{"formula": "IrPt₂", "sg": "I4/mmm", "xc": "PET-OMat-S (machine-learned potential)", "volume of the unit cell (6 atoms) [Å³]": 91.50}
{"formula": "AuGaSe₂", "sg": "P4₂/m", "xc": "DFT-PBEsol", "volume of the unit cell (8 atoms) [Å³]": 232.8}
{"formula": "C₄Ge₄PbSi₇", "sg": "P3m1", "xc": "GFN1-xTB (tight binding)", "volume of the unit cell [Å³]": 279.0, "number of atoms in the cell": 16, "volume per atom [Å³]": 17.44}
{"formula": "CN₂Nb₂Ti₂", "sg": "Imm2", "xc": "SG4", "volume of the unit cell (14 atoms) [Å³]": 159.1}
{"formula": "KLiMgTe₂", "sg": "P3m1", "xc": "vdW-DF3-opt2", "volume of the unit cell [Å³]": 154.0, "number of formula units Z": 1, "volume per atom [Å³]": 30.81}
{"formula": "Al₂As₅Ga₂In", "sg": "Cm", "xc": "revTPSS", "volume of the unit cell [Å³]": 478.3, "number of formula units Z": 2}
{"formula": "Cs3Nb2BiO9", "sg": "P-3m1", "xc": "optB88-vdW", "volume of the unit cell (15 atoms) [Å³]": 240.7}
{"formula": "beta-NaS", "sg": "P6₃/mmc", "xc": "DFT-PBEsol", "volume of the unit cell [Å³]": 173.9, "number of atoms in the cell": 8}
{"formula": "NiSi₃Y", "sg": "Cmmm", "xc": "DFT-r2SCAN", "volume of the unit cell [Å³]": 324.8, "number of atoms in the cell": 20}
{"formula": "Xe", "sg": "P6₃/mmc", "xc": "HSE06+D3", "volume of the unit cell (2 atoms) [Å³]": 144.6}
{"formula": "LaO₂Sc", "sg": "C2/m", "xc": "DFT-r2SCAN", "volume of the unit cell [Å³]": 156.3, "number of formula units Z": 2}
{"formula": "Ba2Pt6Si", "sg": "C2/m", "xc": "DFT-r2SCAN", "volume of the unit cell [Å³]": 355.9, "number of atoms in the cell": 18}
{"formula": "Mg₄Pd₁₅Zr", "sg": "P4/mmm", "xc": "DFT-r2SCAN", "volume of the unit cell [Å³]": 307.4, "number of formula units Z": 1}
{"formula": "BiScTe₃", "sg": "P2/m", "xc": "rev-vdW-DF2", "volume of the unit cell [Å³]": 324.3, "number of atoms in the cell": 10}
{"formula": "GaInO₃", "sg": "R3c", "xc": "SevenNet-0 (machine-learned potential)", "volume of the unit cell (hexagonal axes) [Å³]": 345.5, "number of formula units Z": 6}
{"formula": "LuPd₃", "sg": "Pm-3m", "xc": "rev-vdW-DF2", "volume of the unit cell [Å³]": 66.63, "number of atoms in the cell": 4, "volume per atom [Å³]": 16.66}
{"formula": "In3GaAs3Sb", "sg": "R3m", "xc": "HISS", "volume of the unit cell (hexagonal axes) [Å³]": 671.7, "number of formula units Z": 3}
{"formula": "AlAu₃Mg₄", "sg": "R-3m", "xc": "DFT-PBEsol", "volume of the unit cell (hexagonal axes, 24 atoms) [Å³]": 422.5}
{"formula": "Au4SeS", "sg": "R-3m", "xc": "DFT-r2SCAN", "remark": "doubtful: it relaxed to a cell whose proportions differ from the given one's by over 8%", "volume of the unit cell (hexagonal axes) [Å³]": 696.2, "number of atoms in the cell": 36}
{"formula": "HgSe₃TeZn₃", "sg": "P3m1", "xc": "PET-MAD-S 1.6 (machine-learned potential)", "volume of the unit cell (8 atoms) [Å³]": 206.9}
{"formula": "B₂CrW", "sg": "Amm2", "xc": "DFT (LDA)", "volume of the unit cell [Å³]": 72.83, "number of formula units Z": 2}
{"formula": "GdLaO₃", "sg": "Pnma", "xc": "DFT-r2SCAN", "volume of the unit cell [Å³]": 315.6, "number of atoms in the cell": 20, "volume per atom [Å³]": 15.78}
{"formula": "PtAu", "sg": "P63/mmc", "xc": "DFT (LDA)", "volume of the unit cell [Å³]": 63.10, "number of atoms in the cell": 4}
{"formula": "As₂O₈PbTi", "sg": "C2/m", "xc": "DFT-r2SCAN", "volume of the unit cell (Z = 2) [Å³]": 337.2}